Calculated properties

Task: estimate the r2SCAN result for HfWO$_5$ (No. 12) (Cm-ordered, unlike-pair fraction 86%) (remark: doubtful).
Answer: harmonic average of the effective mass of holes over crystal directions 2.131 m_0

Q: What does r2SCAN give for Mg$_6$Se$_4$TeS (No. 8)?
A: The harmonic average of the effective mass of holes over crystal directions is 0.602 m_0.

Q: What does r2SCAN give for Ta$_4$Ir$_5$As$_5$ (No. 82)?
A: The harmonic average of the effective mass of holes over crystal directions is 0.751 m_0.

Task: estimate the PBEsol result for SrAl2TiO6 (R32) (on the lattice of SrAl2ZrO6).
Answer: harmonic average of the effective mass of holes over crystal directions 1.048 m_0

Task: estimate the r²SCAN+D3(BJ) result for hexabromodisilane (No. 148) (remark: doubtful).
Answer: harmonic average of the effective mass of holes over crystal directions 1.903 m_0

Task: estimate the rMGGAC result for YTaN2O (Pmc21).
Answer: harmonic average of the effective mass of holes over crystal directions 0.927 m_0

Q: What does r²SCAN+D3(BJ) give for CaSbS2Br (C2/m)?
A: The harmonic average of the effective mass of holes over crystal directions is 2.727 m_0.

Q: What does r2SCAN give for Gd3RbK2S6 (C2/m, #12)?
A: The harmonic average of the effective mass of holes over crystal directions is 0.546 m_0, the G$_H$ is 28.62 GPa, the Hill-averaged Young's modulus is 70.91 GPa, the highest spin magnetic moment among all atomic sites is 7.001 μ_B, the ν$_H$ is 0.239 and the polycrystalline longitudinal sound velocity is 4.439 km/s.

Q: What does rev-vdW-DF2 give for C$_{16}$H$_{11}$BrO (No. 14) (pressurized to 3 GPa)?
A: The harmonic average of the effective mass of holes over crystal directions is 2.835 m_0.

Task: estimate the LDA result for CsGaSe$_2$ (No. 15).
Answer: harmonic average of the effective mass of holes over crystal directions 1.442 m_0

Q: What does PBEsol give for ZnSiAsP (No. 24) (1:1 superlattice)?
A: The harmonic average of the effective mass of holes over crystal directions is 0.226 m_0.

Q: What does MGGAC give for CH$_7$Al$_3$O (No. 2) (in the CH$_7$Ga$_3$O lattice) (remark: doubtful)?
A: The harmonic average of the effective mass of holes over crystal directions is 1.260 m_0.

Q: What does r2SCAN give for AgAl$_2$Te$_3$I (No. 8) (remark: doubtful)?
A: The harmonic average of the effective mass of holes over crystal directions is 0.648 m_0.

Q: What does PBEsol give for SrSF$_6$ (No. 12) (remark: doubtful)?
A: The harmonic average of the effective mass of holes over crystal directions is 1.656 m_0.

Task: estimate the PBEsol result for KSrCO$_3$F (No. 187) (remark: doubtful).
Answer: harmonic average of the effective mass of holes over crystal directions 1.795 m_0

Q: What does r²SCAN+D3(BJ)-ATM give for Ga$_2$Se$_5$ (No. 87) (remark: doubtful)?
A: The harmonic average of the effective mass of holes over crystal directions is 0.610 m_0.

Q: What does WC give for CaBaTi$_2$O$_6$ (No. 38)?
A: The harmonic average of the effective mass of holes over crystal directions is 1.253 m_0.

Task: estimate the r2SCAN result for Al4AsBi3 (Pmm2) (remark: doubtful: the gap is so narrow that the bands may be inverted).
Answer: harmonic average of the effective mass of holes over crystal directions 0.273 m_0

Task: estimate the r2SCAN result for KBr2Cl (R-3m) (remark: doubtful).
Answer: harmonic average of the effective mass of holes over crystal directions 2.095 m_0

Task: estimate the r2SCAN result for Mg$_2$HgCdSe$_4$ (No. 143).
Answer: harmonic average of the effective mass of holes over crystal directions 0.350 m_0 and configurational energy (P3m1 ordering taken as zero) 0.448 meV/atom

Q: What does HSE06 give for GeSiS$_4$ (No. 82) (remark: doubtful)?
A: The harmonic average of the effective mass of holes over crystal directions is 1.220 m_0.

Q: What does LDA give for Na$_2$PbSnCl$_6$ (No. 146)?
A: The harmonic average of the effective mass of holes over crystal directions is 1.561 m_0.

Task: estimate the r2SCAN result for HfThF$_8$ (No. 119).
Answer: harmonic average of the effective mass of holes over crystal directions 2.865 m_0

Q: What does PBEsol give for KCuS (Cmcm) (remark: doubtful)?
A: The harmonic average of the effective mass of holes over crystal directions is 1.127 m_0.

Q: What does PBEsol give for BaWS4 (I41/a)?
A: The harmonic average of the effective mass of holes over crystal directions is 1.228 m_0.

Task: estimate the r2SCAN result for Zr3PbO8 (C222) (remark: doubtful).
Answer: harmonic average of the effective mass of holes over crystal directions 3.046 m_0

Task: estimate the TM result for sulfur (No. 15) ([010], [001] shear strain component = +1.5%) (remark: doubtful).
Answer: harmonic average of the effective mass of holes over crystal directions 0.631 m_0

Q: What does HISS give for MgCdSn$_2$P$_4$ (No. 82)?
A: The harmonic average of the effective mass of holes over crystal directions is 0.320 m_0, the G$_H$ is 34.21 GPa, the Hill-averaged Young's modulus is 88.23 GPa, the max. Γ phonon freq. (computed cell) is 375.0 1/cm, the ΔE$_{mix}$ vs. I$\bar{4}$2d CdSnP$_2$ and I$\bar{4}$2d MgSnP$_2$ is -1.004 meV/atom and the ν$_H$ is 0.289.

Task: estimate the LDA result for CuAlSeTe (No. 9).
Answer: harmonic average of the effective mass of holes over crystal directions 0.261 m_0

Task: estimate the PBEsol result for Rb$_4$HI$_3$ (No. 65) (remark: doubtful).
Answer: harmonic average of the effective mass of holes over crystal directions 6.744 m_0

Q: What does LDA give for C$_4$H$_6$Cl$_{10}$Sn$_4$ (No. 2) (remark: doubtful)?
A: The harmonic average of the effective mass of holes over crystal directions is 2.634 m_0.

Q: What does PBEsol give for Pb$_2$Bi$_2$AsPO$_{10}$ (No. 1)?
A: The harmonic average of the effective mass of holes over crystal directions is 2.509 m_0, the G$_H$ is 23.39 GPa, the Hill-averaged Young's modulus is 58.17 GPa, the max. Γ phonon freq. (computed cell) is 982.1 1/cm, the ΔE$_{mix}$ vs. P$\bar{1}$ PbBiPO$_5$ and P$\bar{1}$ PbBiAsO$_5$ is 2.995 meV/atom and the ν$_H$ is 0.243.